{"formula": "Bi1 Lu1 O2", "sg": "R3̄m", "xc": "MACE-MPA-0 (machine-learned potential)", "conventional cell volume (hexagonal axes, 12 atoms) [Å³]": 211.0, "volume per atom [Å³]": 17.58}
{"formula": "Al1 Ga1 N2", "sg": "R3̄m", "xc": "SCAN", "conventional cell volume (hexagonal axes) [Å³]": 105.4, "number of formula units Z": 3}
{"formula": "Mo3 Ta5", "sg": "P4/mmm", "xc": "PBEsol", "conventional cell volume (8 atoms) [Å³]": 132.9}
{"formula": "Ag1 W1", "sg": "Cmmm", "xc": "PBEsol", "conventional cell volume [Å³]": 64.05, "number of formula units Z": 2}
{"formula": "Mn1 P4 Ru1", "sg": "P2/m", "xc": "PBEsol", "conventional cell volume [Å³]": 81.74, "number of atoms in the cell": 6}
{"formula": "ordered WSnSe₀.₅Te₃.₅", "sg": "Pm", "xc": "optB88-vdW", "conventional cell volume [Å³]": 367.6, "number of atoms in the cell": 12, "volume per atom [Å³]": 30.64}
{"formula": "C40 WSi₂", "xc": "r²SCAN+D3(BJ)", "conventional cell volume (Z = 3) [Å³]": 118.4}
{"formula": "Be3 Co2 S5", "sg": "I4̄m2", "xc": "r²SCAN", "conventional cell volume (Z = 2) [Å³]": 315.2}
{"formula": "As2 Ni1 Zr1", "sg": "P4/nmm", "xc": "r²SCAN", "conventional cell volume [Å³]": 130.2, "number of atoms in the cell": 8}
{"formula": "C54 RuAl₂", "xc": "PET-OMAD-S (machine-learned potential)", "conventional cell volume [Å³]": 328.5, "number of atoms in the cell": 24}
{"formula": "zinc-blende AlP", "sg": "F4̄3m", "xc": "GFN1-xTB (tight binding)", "conventional cell volume (8 atoms) [Å³]": 172.1}
{"formula": "F4 K2 Mg1", "sg": "I4/mmm", "xc": "r²SCAN+rVV10", "conventional cell volume [Å³]": 202.3, "number of formula units Z": 2}
{"formula": "Co4 Mn2 Ta1 V1", "sg": "P4/mmm", "xc": "r²SCAN", "conventional cell volume [Å³]": 100.2, "number of atoms in the cell": 8, "volume per atom [Å³]": 12.52}
{"formula": "Ag2 Li1 Mg1 Sc8 Zn4", "sg": "P2/m", "xc": "PBEsol", "conventional cell volume (Z = 1) [Å³]": 305.0}
{"formula": "Cl1 Cs2 I5 V1", "sg": "Cm", "xc": "r²SCAN+U+rVV10", "conventional cell volume [Å³]": 702.5, "number of atoms in the cell": 18}
{"formula": "Nb1 Ru4 Ta1 Ti2", "sg": "P4/mmm", "xc": "r²SCAN", "conventional cell volume [Å³]": 121.1, "number of formula units Z": 1}
{"formula": "Au4 Mn1 Zn5", "sg": "P4/mmm", "xc": "r²SCAN", "conventional cell volume (Z = 1) [Å³]": 153.9}
{"formula": "PbMgSnS3", "sg": "P3m1", "xc": "MACE-MPA-0 (machine-learned potential)", "conventional cell volume (6 atoms) [Å³]": 140.2, "volume per atom [Å³]": 23.37}
{"formula": "Nb1 O5 Ti2", "sg": "Pmn2₁", "xc": "r²SCAN+U", "conventional cell volume (16 atoms) [Å³]": 176.3}
{"formula": "fcc Sn", "xc": "PBE+D3(BJ)", "conventional cell volume (4 atoms) [Å³]": 107.2}
{"formula": "VReNi3Si", "sg": "R3m", "xc": "r²SCAN", "conventional cell volume (hexagonal axes) [Å³]": 207.0, "number of atoms in the cell": 18}
{"formula": "KCuMn2O6", "sg": "P-31m", "xc": "r²SCAN+U", "conventional cell volume (Z = 1) [Å³]": 136.8, "volume per atom [Å³]": 13.68}
{"formula": "ordered Cd₀.₄Zn₀.₆S₀.₂Te₀.₈", "sg": "R3m", "xc": "r²SCAN", "conventional cell volume (hexagonal axes) [Å³]": 877.5, "number of atoms in the cell": 30}
{"formula": "Hf1 In1 Sc2", "sg": "P2₁/m", "xc": "r²SCAN", "conventional cell volume [Å³]": 181.1, "number of atoms in the cell": 8}
{"formula": "B4N3As", "sg": "P3m1", "xc": "GFN1-xTB (tight binding)", "conventional cell volume [Å³]": 61.96, "number of atoms in the cell": 8}
{"formula": "Pb4 S2 Sn1 Te3", "sg": "C2/m", "xc": "LDA", "conventional cell volume [Å³]": 587.6, "number of atoms in the cell": 20, "volume per atom [Å³]": 29.38}
{"formula": "C1 N1 Nb1 W1", "sg": "Pm", "xc": "PBEsol", "conventional cell volume (8 atoms) [Å³]": 90.95, "volume per atom [Å³]": 11.37}
{"formula": "In5N4As", "sg": "Imm2", "xc": "PBE", "conventional cell volume (Z = 2) [Å³]": 363.0, "volume per atom [Å³]": 18.15}
{"formula": "Al1 As3 B5 N3", "sg": "C2", "xc": "GFN1-xTB (tight binding)", "conventional cell volume [Å³]": 345.8, "number of formula units Z": 2}
{"formula": "MnFe3Co", "sg": "Cmmm", "xc": "MEAM (force field)", "conventional cell volume (20 atoms) [Å³]": 235.6}
{"formula": "CuAl2-type FeGe₂", "xc": "revTPSS", "conventional cell volume (Z = 4) [Å³]": 164.6}
{"formula": "Fe2P-type Pd₂Si", "xc": "r²SCAN+rVV10", "conventional cell volume [Å³]": 125.7, "number of formula units Z": 3}